{"compound": "zinc-blende AlAs", "space_group": "F-43m", "method": "GFN1-xTB (tight binding)", "conventional cell volume [Å³]": 173.7, "number of atoms in the cell": 8}
{"compound": "Ge2Te3", "space_group": "P-31m", "method": "r2SCAN+D4", "conventional cell volume [Å³]": 343.3, "number of formula units Z": 2}
{"compound": "Ca2LuPd7P3", "space_group": "I-4m2, no. 119", "method": "MACE-MPA-0 (machine-learned potential)", "conventional cell volume [Å³]": 462.0, "number of atoms in the cell": 26}
{"compound": "Sr2ZnNSb", "space_group": "P21/m, no. 11", "method": "DFT (PBEsol)", "conventional cell volume (10 atoms) [Å³]": 243.6}